DFT results

1. strontium thiocyanate in C2/c, monoclinic: r²SCAN ΔE_hull 144 meV atom⁻¹, E_coh 5.21 eV atom⁻¹, mass per unit volume 2.52 g cm⁻³
2. Pr2MgPtO6 in P2_1/c, monoclinic: r²SCAN (remark: 4f levels left out) ΔE_hull 0.0 meV atom⁻¹, mass per unit volume 8.03 g cm⁻³, formation energy with SOC -2.684 eV atom⁻¹
3. CuGaHfSe3 in Cmcm: r²SCAN ΔE_hull 157 meV atom⁻¹, E_coh 4.30 eV atom⁻¹, mass per unit volume 6.92 g cm⁻³, formation energy with SOC -0.848 eV atom⁻¹
4. CuIrS2 in P2_1/m, monoclinic: r²SCAN ΔE_hull 51 meV atom⁻¹, E_coh 4.61 eV atom⁻¹, mass per unit volume 7.26 g cm⁻³, formation energy with SOC -0.383 eV atom⁻¹
5. Fr2SeBr4Cl2 in I4/mmm, tetragonal: r2SCAN+rVV10 ΔE_hull 3 meV atom⁻¹, mass per unit volume 5.00 g cm⁻³, formation energy with SOC -1.188 eV atom⁻¹
6. Ba2InTe4 in P-1, triclinic: r2SCAN+rVV10 ΔE_hull 17 meV atom⁻¹, E_coh 3.82 eV atom⁻¹, mass per unit volume 5.57 g cm⁻³, formation energy with SOC -1.369 eV atom⁻¹
7. strontium orthogermanate in Ama2, orthorhombic: r²SCAN ΔE_hull 58 meV atom⁻¹, E_coh 5.38 eV atom⁻¹, mass per unit volume 4.77 g cm⁻³
8. C7H8N4S in P2_1, monoclinic: r2SCAN+rVV10 ΔE_hull 191 meV atom⁻¹, E_coh 4.77 eV atom⁻¹, mass per unit volume 1.52 g cm⁻³